r²SCAN run on NiLiH₂ in R3̄m finished: unit cell volume (hexagonal axes) = 89.16 Å³, number of atoms in the cell = 12, volume per atom = 7.430 Å³
PBEsol run on V2In3 in C2/m finished: volume of the conventional unit cell = 186.3 Å³, number of formula units Z = 2, volume per atom = 18.63 Å³
SevenNet-l3i5 (machine-learned potential) run on Pb2HfTiO6 in Pmm2 finished: volume of the conventional unit cell = 139.4 Å³, number of formula units Z = 1, volume per atom = 13.94 Å³
MACE-MPA-0 (machine-learned potential) run on La₂K₂Sb₂O in Imm2 finished: unit cell volume (Z = 2) = 422.9 Å³